Calculated properties

Task: estimate the r2SCAN meta-GGA result for CaAu₆Al in P4/mmm, #123.
Answer: imaginary dielectric function ε2 (interband only) at 3 eV 7.5 and imaginary dielectric function ε2 (interband only) at 5 eV 5.1

Q: What does r2SCAN+U give for BaV3O8 in P-1?
A: The mh* (11° from b) is 7.9 m_e, the hole effective mass at 23 degrees from the direction perpendicular to the ab plane is 13 m_e and the effective mass of holes at 44° to the a-axis is 26 m_e.

Task: estimate the HSE06 hybrid DFT result for RhNi2Mg3 in P4/mmm (remark: without LO-TO splitting).
Answer: highest phonon wavenumber at q = 0 (without LO–TO splitting) 327 cm-1

Task: estimate the r2SCAN+rVV10 result for the (0001) surface of PdTe2 in P-3m1 (ending in Te over Pd).
Answer: cleavage energy Ecl 45.4 meV/Å² and mean tensile surface stress (τ11 + τ22)/2 0.7 N/m